Calculated properties

According to band alignment in G0W0 (on r2SCAN's bands), the (001) surface plane of InSbSe (Pm) has a surface quasiparticle ionisation energy (IE) from G_0W_0 of 5.94 eV and an electron affinity χ of the lowest-energy surface from G_0W_0 of 4.41 eV. At the HSE06 hybrid DFT level, Rb<sub>2</sub>CuCl<sub>4</sub>·2H<sub>2</sub>O (P4<sub>2</sub>/mnm) shows a computed minimum vertical gap between the valence and conduction bands of 3.81 eV. According to r2SCAN meta-GGA, TaB<sub>3</sub> (C2/m) has an unscreened Drude plasma frequency ħω_p of 5.65 eV, a minimum unscreened plasma energy over polarizations of 5.18 eV, a −Re(ε)/Im(ε) at a wavelength of 633 nm of 0.19, a solar absorptivity of the opaque material of 38 %, a visible transmittance T<sub>vis</sub> at a film thickness of 10 nm of 25 % and a hyperbolic bandwidth of 0.00 eV. According to r2SCAN with spin–orbit coupling, n-type conduction in sodium silicide (C2/c) has a max. power factor/τ (Seebeck magnitude ≥ 100 μV/K, T = 300 K) of 23 ×10¹⁰ W/(m K² s). At the HSE06 with spin–orbit coupling level, LaCuMgSe<sub>3</sub> (P2<sub>1</sub>/m) shows a σ/τ at zero doping and T = 900 K of 0.00060 ×10¹⁸ per Ω m s. At the r2SCAN meta-GGA level, MgMn2Au8 (C2/m) shows a DOS at the Fermi level (SOC included) of 0.30 per eV per atom. According to r2SCAN+rVV10, AgIn<sub>4</sub>AlTe<sub>8</sub> (P-42m) (temp. 300 K) has a frequency below which phonons contribute 50% of κ<sub>L</sub> in 100 nm grains of 30 1/cm and a frequency below which phonons contribute 90% of κ<sub>L</sub> in 100 nm grains of 57 1/cm. According to r2SCAN meta-GGA, HfTi<sub>2</sub>GeO<sub>8</sub> (Cmmm) has a mass per unit volume of 6.167 g/cm3, an avg. NN distance r<sub>NN</sub> of 1.940 Å, a length of lattice vector a of 6.484 Å, a cell length b of 6.542 Å, a cell parameter along the c axis of 6.028 Å and a mean bond length between the Ti site and its 6 nearest neighbours of 1.969 Å. According to SCAN, YCu<sub>3</sub>Ga<sub>2</sub> (Cmmm) (in the YCu<sub>3</sub>Al<sub>2</sub> lattice) has a DOS within ~0.2 eV of E<sub>F</sub> of 0.334 states/eV per atom. At the r2SCAN meta-GGA level, Mg2SeS (I-42d) (at 300 K) shows a frequency below which phonons contribute 50% of κ<sub>L</sub> in 100 nm grains of 71 1/cm and a frequency below which phonons contribute 90% of κ<sub>L</sub> in 100 nm grains of 158 1/cm. According to r2SCAN+rVV10, RbKHI<sub>3</sub> (Cmcm) has an I 5p orbital occupancy per atom of 5.5 and a barycentre of the filled part of the I 5p band referenced to the valence band edge E<sub>v</sub> of -0.95 eV. At the DFT (PBEsol) level, Lu<sub>2</sub>Pt (Pnma) shows a formation energy from the elements of -0.94 eV/atom. At the r2SCAN meta-GGA level, Zn<sub>2</sub>SnTa<sub>2</sub>O<sub>8</sub> (C2/c) shows a formation energy from the elements of -2.33 eV/atom. According to r2SCAN meta-GGA, Sc2OsZn (P4/mmm) has a ρλ along the worst axis of 13.9 ×10⁻¹⁶ Ω m². At the r2SCAN with spin–orbit coupling level, Ba<sub>2</sub>Ag<sub>2</sub>Se<sub>3</sub> (C2/m) shows a spin-orbit-induced spin splitting in the valence band of 0.00 meV, a k-linear spin-splitting coefficient of the valence band of 0.00 eV Å, a magnitude of the conduction-band spin splitting of 0.00 meV and a spin-splitting parameter α of the conduction band of 0.00 eV Å. According to DFT (PBEsol), BaAl<sub>2</sub>Si<sub>2</sub> (P-3m1) has a computed band gap of 0.00 eV.